Calculated properties

## Na8GeAs4 [Fd-3m], As vacancy
r2SCAN with HSE06 band edges results
number of unpaired electrons (q = +2): 1
number of unpaired electrons (q = +1): 0.00

## indium niobate (InNbO4) [P2/c], vacancy on the Nb sublattice
r2SCAN with HSE06 band edges results
remark: further charges may be stable
number of unpaired electrons (q = +3): 4
number of unpaired electrons (q = 0): 1
number of unpaired electrons (q = -1): 0.00
number of unpaired electrons (q = -4): 1
number of unpaired electrons (q = -5): 0.00

## AgVO3·H2O [Pnma], vacancy on the H sublattice
r2SCAN+rVV10 with HSE06 band edges results
remark: further charges may be stable
number of unpaired electrons (q = 0): 1
number of unpaired electrons (q = -1): 0.00

## Al2Sn(BO3)2F2 [I41/amd], B vacancy
r2SCAN with HSE06 band edges results
number of unpaired electrons (q = +1): 0.00
number of unpaired electrons (q = -1): 0.00
number of unpaired electrons (q = -2): 1
number of unpaired electrons (q = -3): 0.00